r²SCAN gives Na2RhO3 (space group C2/m) a total magnetic moment per formula unit of 1.00 μB. TASK gives Mo2CrO8 (space group No. 164) (remark: another spin order may be lower) a total magnetic moment per formula unit of 2.00 μB. r²SCAN+rVV10 gives PdRbCsGe2 (space group No. 2) a total magnetic moment per formula unit of 0.00 μB. r²SCAN predicts that Ag4GeTe4 (space group No. 63) has a total magnetic moment per formula unit of 0.00 μB. r²SCAN+rVV10 predicts that Zr3N4 (space group No. 166) has a total magnetic moment per formula unit of 0.00 μB. r²SCAN predicts that AlGa3N4 (space group No. 6) has a total magnetic moment per formula unit of 0.00 μB. r²SCAN+rVV10 gives BaBi3 (space group C2/m) a total magnetic moment per formula unit of 0.00 μB. r²SCAN+rVV10 predicts that Li3YIn4 (space group R-3m) has a total magnetic moment per formula unit of 0.00 μB. GGA-PBEsol gives RhO2 (space group No. 87) (remark: the magnetic order is undecided) a total magnetic moment per formula unit of 0.00 μB. MN15-L gives MnKC3N3 (space group No. 225) (remark: another spin order may be lower) a total magnetic moment per formula unit of 1.00 μB. r²SCAN+rVV10 gives In22MnSiAs8Se24 (space group No. 8) (remark: the magnetic order is undecided) a total magnetic moment per formula unit of 5.00 μB. r²SCAN gives RhAg3Br2F6 (space group No. 12) a total magnetic moment per formula unit of 1.62 μB. r²SCAN+U predicts that FeTiF6 (space group P-1) has a total magnetic moment per formula unit of 0.00 μB. r²SCAN+D3 predicts that delafossite CrCuO2 (remark: in its own antiferromagnetic order) has a total magnetic moment per formula unit of 0.00 μB. r²SCAN gives pyrochlore NaSbO3 a total magnetic moment per formula unit of 0.00 μB. DD-PBE0 predicts that MnZrBa2O6 (space group No. 225) (remark: not the ground state) has a total magnetic moment per formula unit of 3.0 μB.